Calculated properties

| compound | symmetry | functional | result |
|---|---|---|---|
| CsCl-type AlRu | - | SevenNet-l3i5 (machine-learned potential) | unit cell volume (2 atoms) 27.14 Å³; volume per atom 13.57 Å³ |
| Sn3O4 | P21/c | DFT-HSE06 | unit-cell volume 236.2 Å³; number of formula units Z 2; volume per atom 16.87 Å³ |
| Ca3InO | Pm-3m | PET-OMAD-S (machine-learned potential) | cell volume V (5 atoms) 111.8 Å³ |
| InSrP | P4/nmm | r²SCAN+rVV10 | unit cell volume (Z = 2) 171.5 Å³ |
| HfZnO3 | R3c | DFT-PBE | unit cell volume (hexagonal axes, Z = 6) 353.1 Å³ |
| Ba2CuO2Cl2 | I4/mmm | rev-vdW-DF2 | volume of the conventional unit cell 276.0 Å³; number of formula units Z 2 |
| MnMoB8 | P2/m | DFT-PBEsol | volume of the conventional unit cell 77.84 Å³; number of atoms in the cell 10 |
| orthorhombic NiGe | Pnma | DFT-PBE | conventional cell volume (Z = 4) 109.7 Å³ |
| TiNbGaC | P-6m2 | HSEsol | volume of the unit cell (Z = 2) 108.3 Å³ |
| WP4 | C2/c | DFT-HSE06 | unit cell volume 320.5 Å³; number of formula units Z 4 |
| Mg2AlBiO6 | R3 | DFT-r2SCAN | volume of the conventional unit cell (hexagonal axes, 30 atoms) 321.1 Å³ |
| Heusler TiCu2In | Fm-3m | DFT (LDA) | volume of the unit cell (16 atoms) 227.0 Å³ |
| Sb6MoO12 | R-3 | DFT-PBEsol | unit cell volume (hexagonal axes) 863.8 Å³; number of formula units Z 3 |
| Si6C5Ge | Cm | PET-OMAD-S (machine-learned potential) | conventional cell volume 281.1 Å³; number of formula units Z 2; volume per atom 11.71 Å³ |
| GaPdLa | P-6m2 | DFT-r2SCAN | cell volume 69.03 Å³; number of atoms in the cell 3 |
| CGeSi3 | Imm2 | GFN1-xTB (tight binding) | unit cell volume 344.9 Å³; number of atoms in the cell 20; volume per atom 17.25 Å³ |
| Be2CsF5 | P321 | DFT-HSE06 | unit cell volume 134.6 Å³; number of formula units Z 1; volume per atom 16.82 Å³ |
| KNaTeO3 | P3 | DFT-PBEsol | cell volume 207.8 Å³; number of formula units Z 2 |
| VNa6F12 | P-1 | DFT-r2SCAN | unit-cell volume 254.6 Å³; number of atoms in the cell 19; volume per atom 13.40 Å³ |
| SrO2 | P-6m2 | DFT-r2SCAN | volume of the unit cell 49.56 Å³; number of formula units Z 1 |
| L21 SnTiRu2 | - | optB88-vdW | unit cell volume (16 atoms) 248.6 Å³ |
| Co3Pt2Si10 | R-3m | DFT-PBEsol | unit-cell volume (hexagonal axes, Z = 3) 620.8 Å³; volume per atom 13.80 Å³ |
| PdAs2O6 | P-31m | r²SCANh | cell volume (Z = 1) 94.23 Å³; volume per atom 10.47 Å³ |
| Al4InP5 | R3m | PET-OMat-S (machine-learned potential) | conventional cell volume (hexagonal axes) 656.9 Å³; number of atoms in the cell 30; volume per atom 21.90 Å³ |